{"compound": "lanthanum calcium oxyborate", "space_group": "#8", "system": "nitrogen at the oxygen position, 4b (0.32, 0.27, 0.95)", "method": "r2SCAN with HSE06 band edges", "zero-phonon line energy E_ZPL for capture of an electron by the defect with charge 0 [eV]": 3.54, "Franck-Condon shift d_FC for capture of an electron by a center of charge 0 [eV]": 1.33, "mean phonon energy of the q → q − 1 electron-capture transition with q = 0 [meV]": 76, "lower bound on the HR factor for electron capture at charge 0": 17.4, "configuration-coordinate crossing-point barrier for electron capture by the 0 charge state [eV]": 0.92, "photoluminescence peak energy for radiative recombination of a conduction-band electron with the defect in charge state 0 [eV]": 2.21}
{"compound": "zinc palladium fluoride (ZnPdF6)", "space_group": "#148", "system": "fluorine self-interstitial", "method": "r2SCAN with HSE06 band edges", "zero-phonon line (ZPL) for hole capture at q = -1 [eV]": 2.88, "Franck–Condon shift for hole capture at charge -1 [eV]": 1.09, "average phonon energy for hole capture in charge state -1 [meV]": 21, "lower-bound Huang-Rhys factor for capture of a hole by the defect with charge -1": 52.8, "classical hole capture barrier from the configuration coordinate diagram (initial charge -1) [eV]": 0.73, "PL peak position for radiative hole capture by the -1 charge state [eV]": 1.79}
{"compound": "calcium pyrovanadate", "space_group": "#12", "system": "calcium self-interstitial", "method": "r2SCAN with HSE06 band edges", "zero-phonon line (ZPL) for hole capture at q = +1 [eV]": 3.55, "Franck–Condon shift for hole capture at charge +1 [eV]": 1.28, "PL peak position for radiative hole capture by the +1 charge state [eV]": 2.27, "PL band width W(300 K) for hole capture by the +1 state [eV]": 0.75}
{"compound": "ordered In1.75Ga0.25O3", "space_group": "#15", "system": "oxygen self-interstitial", "method": "r2SCAN with HSE06 band edges", "remark": "further charges may be stable", "zero-phonon line energy E_ZPL for capture of an electron by the defect with charge +1 [eV]": 1.79, "mean phonon energy of the q → q − 1 electron-capture transition with q = +1 [meV]": 67, "configuration-coordinate crossing-point barrier for electron capture by the +1 charge state [eV]": 0.27}
{"compound": "Ba3InSe4Br", "space_group": "#140", "system": "barium vacancy, 8h position, fractional coordinates 0.15, 0.65, 0", "method": "r2SCAN+rVV10 with HSE06 band edges", "remark": "further charges may be stable", "zero-phonon line energy E_ZPL for capture of an electron by the defect with charge -1 [eV]": 2.25, "Franck-Condon shift d_FC for capture of an electron by a center of charge -1 [eV]": 0.91, "mean phonon energy of the q → q − 1 electron-capture transition with q = -1 [meV]": 17, "lower bound on the HR factor for electron capture at charge -1": 55.2, "configuration-coordinate crossing-point barrier for electron capture by the -1 charge state [eV]": 0.49, "photoluminescence peak energy for radiative recombination of a conduction-band electron with the defect in charge state -1 [eV]": 1.33}
{"compound": "copper tungsten oxide (Cu2WO4)", "space_group": "#2", "system": "hydrogen interstitial", "method": "r2SCAN with HSE06 band edges", "zero-phonon line (ZPL) for hole capture at q = 0 [eV]": 1.44, "Franck–Condon shift for hole capture at charge 0 [eV]": 0.36, "average phonon energy for hole capture in charge state 0 [meV]": 78, "classical hole capture barrier from the configuration coordinate diagram (initial charge 0) [eV]": 0.82, "PL peak position for radiative hole capture by the 0 charge state [eV]": 1.08, "PL band width W(300 K) for hole capture by the 0 state [eV]": 0.41}
{"compound": "barium magnesium bismuth fluoride (BaMgBiF)", "space_group": "#129", "system": "carbon at the bismuth position", "method": "r2SCAN+rVV10 with HSE06 band edges", "zero-phonon line energy E_ZPL for capture of an electron by the defect with charge 0 [eV]": 0.81, "Franck-Condon shift d_FC for capture of an electron by a center of charge 0 [eV]": 0.29, "mean phonon energy of the q → q − 1 electron-capture transition with q = 0 [meV]": 30, "lower bound on the HR factor for electron capture at charge 0": 9.8, "configuration-coordinate crossing-point barrier for electron capture by the 0 charge state [eV]": 0.23, "photoluminescence peak energy for radiative recombination of a conduction-band electron with the defect in charge state 0 [eV]": 0.51}
{"compound": "P2N6H10S", "space_group": "#14", "system": "sulfur vacancy", "method": "r2SCAN+rVV10 with HSE06 band edges", "zero-phonon line energy E_ZPL for capture of an electron by the defect with charge +1 [eV]": 4.35, "Franck-Condon shift d_FC for capture of an electron by a center of charge +1 [eV]": 1.44, "mean phonon energy of the q → q − 1 electron-capture transition with q = +1 [meV]": 92, "configuration-coordinate crossing-point barrier for electron capture by the +1 charge state [eV]": 1.47, "photoluminescence peak energy for radiative recombination of a conduction-band electron with the defect in charge state +1 [eV]": 2.91, "PL band width W(300 K) for electron capture by the +1 state [eV]": 0.88}
{"compound": "AgCd2AlTe4", "space_group": "I-42m", "system": "F on Te's site", "method": "r2SCAN+rVV10 with HSE06 band edges", "zero-phonon line energy E_ZPL for capture of an electron by the defect with charge 0 [eV]": 1.31, "Franck-Condon shift d_FC for capture of an electron by a center of charge 0 [eV]": 0.73, "mean phonon energy of the q → q − 1 electron-capture transition with q = 0 [meV]": 13, "configuration-coordinate crossing-point barrier for electron capture by the 0 charge state [eV]": 0.12, "photoluminescence peak energy for radiative recombination of a conduction-band electron with the defect in charge state 0 [eV]": 0.58, "PL band width W(300 K) for electron capture by the 0 state [eV]": 0.46}
{"compound": "zinc telluride", "system": "chromium interstitial", "method": "hybrid DFT (HSE06)", "remark": "further charges may be stable", "zero-phonon line energy E_ZPL for capture of an electron by the defect with charge +2 [eV]": 2.14, "Franck-Condon shift d_FC for capture of an electron by a center of charge +2 [eV]": 0.26, "mean phonon energy of the q → q − 1 electron-capture transition with q = +2 [meV]": 17, "lower bound on the HR factor for electron capture at charge +2": 15.2, "configuration-coordinate crossing-point barrier for electron capture by the +2 charge state [eV]": 3.47, "photoluminescence peak energy for radiative recombination of a conduction-band electron with the defect in charge state +2 [eV]": 1.89}
{"compound": "Y(CN2)F", "space_group": "#11", "system": "yttrium self-interstitial", "method": "r2SCAN with HSE06 band edges", "zero-phonon line energy E_ZPL for capture of an electron by the defect with charge +2 [eV]": 2.37, "Franck-Condon shift d_FC for capture of an electron by a center of charge +2 [eV]": 1.29, "photoluminescence peak energy for radiative recombination of a conduction-band electron with the defect in charge state +2 [eV]": 1.09, "PL band width W(300 K) for electron capture by the +2 state [eV]": 0.70}
{"compound": "alpha-cuprous aluminum tetrachloride", "system": "copper vacancy", "method": "r2SCAN with HSE06 band edges", "remark": "further charges may be stable", "zero-phonon line energy E_ZPL for capture of an electron by the defect with charge 0 [eV]": 3.21, "Franck-Condon shift d_FC for capture of an electron by a center of charge 0 [eV]": 0.49, "mean phonon energy of the q → q − 1 electron-capture transition with q = 0 [meV]": 42, "lower bound on the HR factor for electron capture at charge 0": 11.5, "configuration-coordinate crossing-point barrier for electron capture by the 0 charge state [eV]": 3.81, "photoluminescence peak energy for radiative recombination of a conduction-band electron with the defect in charge state 0 [eV]": 2.73}
{"compound": "SrBi2Nb2O9", "space_group": "Cmc21", "system": "Cr on Nb's site", "method": "r2SCAN with HSE06 band edges", "zero-phonon line (ZPL) for hole capture at q = -1 [eV]": 1.85, "Franck–Condon shift for hole capture at charge -1 [eV]": 0.90, "average phonon energy for hole capture in charge state -1 [meV]": 62, "lower-bound Huang-Rhys factor for capture of a hole by the defect with charge -1": 14.4, "classical hole capture barrier from the configuration coordinate diagram (initial charge -1) [eV]": 0.26, "PL peak position for radiative hole capture by the -1 charge state [eV]": 0.96}
{"compound": "cubic scandium oxide", "space_group": "#206", "system": "scandium self-interstitial", "method": "r2SCAN with HSE06 band edges", "zero-phonon line (ZPL) for hole capture at q = +2 [eV]": 3.80, "Franck–Condon shift for hole capture at charge +2 [eV]": 0.88, "average phonon energy for hole capture in charge state +2 [meV]": 67, "lower-bound Huang-Rhys factor for capture of a hole by the defect with charge +2": 13.0, "PL peak position for radiative hole capture by the +2 charge state [eV]": 2.92}
{"compound": "gallium nitride", "system": "cadmium at the gallium position", "method": "DD-RSH-CAM", "zero-phonon line energy E_ZPL for capture of an electron by the defect with charge 0 [eV]": 2.61, "mean phonon energy of the q → q − 1 electron-capture transition with q = 0 [meV]": 58}
{"compound": "3C-silicon carbide", "space_group": "#216", "system": "palladium interstitial", "method": "r2SCAN with HSE06 band edges", "remark": "further charges may be stable", "zero-phonon line (ZPL) for hole capture at q = 0 [eV]": 1.13, "Franck–Condon shift for hole capture at charge 0 [eV]": 0.69, "average phonon energy for hole capture in charge state 0 [meV]": 35, "lower-bound Huang-Rhys factor for capture of a hole by the defect with charge 0": 19.8, "classical hole capture barrier from the configuration coordinate diagram (initial charge 0) [eV]": 0.07}